Calculated properties

HSE06 run on rhombohedral HfCu3Se3S (R3m) (remark: doubtful: the cells may differ in a second way, such as a distortion that only some of them made, so their differences needn't come from the stated change) finished: average DOS within approximately ±0.4 eV of the Fermi level = 0.509 states/eV per atom, HfCu3S4–HfCu3Se4 mixing energy (P-43m endmembers as reference) = -8.960 meV/atom
r²SCAN run on Y2Pt3AuAl4 (P-4m2) finished: ε_1 at 633 nm = -9.3, Im(ε) at 633 nm = 14
G0W0+BSE run on monoclinic OsO4 (osmium tetroxide) (C2/c), under 1.5 GPa finished: excitation energy of the lowest-lying bright excitonic state = 3.566 eV, strong-absorption onset (α = 10 μm⁻¹) = 4.617 eV, R(589 nm) = 8.596 %, optical constant n at 589 nm = 1.830
r2SCAN+rVV10 run on monoclinic Cs2YScTe4 (P2/m) finished: NN Sc–Te separation = 2.98 Å, NN Y–Te separation = 3.08 Å, NN Cs–Te separation = 3.72 Å